LuVSe4 (I41/a) by DFT (PBEsol) (remark: doubtful: differences from other cells or methods may come from unequal k-meshes, smearings or other settings) => highest zone-centre vibration of the computed cell 337.9 cm⁻¹
NiPb4 (Fmmm, no. 69) by PET-OMat-S (machine-learned potential) => highest zone-centre vibration of the computed cell 133.0 cm⁻¹
AgAlS2 (Pna2_1, no. 33) by MACE-MPA-0 (machine-learned potential) => highest zone-centre vibration of the computed cell 435.2 cm⁻¹
ordered BaTe0.5S0.5 (P4/mmm, no. 123) by r2SCAN meta-GGA => highest zone-centre vibration of the computed cell 133.7 cm⁻¹, energy of mixing from BaTe and BaS in the Fm-3m structure 92.15 meV/atom
Cs2H2TeSe (P1, no. 1) by DFT (PBEsol) => highest zone-centre vibration of the computed cell 2285 cm⁻¹
KF2 (I4/mmm, no. 139) by r2SCAN meta-GGA => highest zone-centre vibration of the computed cell 432.8 cm⁻¹
ordered KAl0.5Ga0.5S2 (C2, no. 5) by r2SCAN meta-GGA => highest zone-centre vibration of the computed cell 474.4 cm⁻¹, energy of mixing from KAlS2 and KGaS2 in the C2/c structure 2.299 meV/atom
CoNi3Mn4 (Im-3m, no. 229) by MEAM (force field) => highest zone-centre vibration of the computed cell 306.2 cm⁻¹, energy of mixing from NiMn and CoMn in the Pm-3m structure 7.316 meV/atom
Bi4O4TeS (Cmmm, no. 65) by DFT-LDA => highest zone-centre vibration of the computed cell 478.8 cm⁻¹